DFT results

When wurtsalt ZnZrN$_2$ is calculated with HSE06 hybrid DFT, the net moment is 0.00 μB/formula unit.
When ErScCuZn in P4/nmm is calculated with r2SCAN meta-GGA (remark: 4f moments left out), the net moment is 0.00 μB/formula unit.
We ran r2SCAN meta-GGA on YMgSi in P6$_3$/mmc and found that its net moment is 0.00 μB/formula unit.
When Ca$_2$CoSn$_5$ in I$\bar{4}$2d is calculated with r2SCAN meta-GGA, the net moment is 0.00 μB/formula unit.
We ran DFT (PBEsol) on LaNdO$_3$ in P3m1 (remark: other calculations of this phase find no net moment) and found that its net moment is 3.0 μB/formula unit.
When stannite Cu2HgGeTe4 in I-42m is calculated with r2SCAN meta-GGA, the net moment is 0.00 μB/formula unit.
When YMnSi in P4/nmm is calculated with DFT (PBE) (remark: other calculations of this phase find no net moment), the net moment is 1.87 μB/formula unit.
We ran DFT (PBEsol) on CrNiP in P$\bar{6}$2m and found that its net moment is 1.10 μB/formula unit.
When VSe$_2$ in P4$_2$/mnm is calculated with N12, the net moment is 0.20 μB/formula unit.
We ran DFT (PBEsol) on Ta4CrMn3 in P4/mmm and found that its net moment is 0.45 μB/formula unit.
When NaTiOF3 in P21/c is calculated with HSEsol, the net moment is 0.00 μB/formula unit.
When Dy2Ni2Te in P-6m2 is calculated with r2SCAN meta-GGA (remark: another spin order may be lower), the net moment is 9.85 μB/formula unit.